Calculated properties

Compound & Symmetry & Theory & Remark & Result \\
\hline
monoclinic CVZr & P2$_{1}$/m & PBEsol & - & volume of the unit cell (6 atoms) 82.97 Å³ \\
Si8Se3S & Cm & rev-vdW-DF2 & doubtful: it relaxed to a cell whose proportions differ from the given one's by over 8% & unit cell volume (24 atoms) 539.3 Å³ \\
monoclinic Ag$_{3}$Cu$_{4}$ & Cm & r2SCAN & - & cell volume (Z = 2) 196.1 Å³ \\
triclinic C$_{8}$H$_{12}$N$_{4}$ & P-1 & r2SCAN+D3(BJ) & - & volume of the conventional unit cell (24 atoms) 222.6 Å³ \\
AgHV2O6 & R3 & PBEsol & - & conventional cell volume (hexagonal axes) 312.4 Å³; number of atoms in the cell 30 \\
BaSr4Ca5 & P4/mmm & r2SCAN & - & unit-cell volume (10 atoms) 506.2 Å³ \\
cubic MoNb$_{2}$Ru & Fm-3m & rSCAN & - & unit cell volume 258.6 Å³; number of formula units Z 4; volume per atom 16.16 Å³ \\
CuZn2Ga & Pmm2 & HSE12s & - & unit cell volume (Z = 1) 58.36 Å³ \\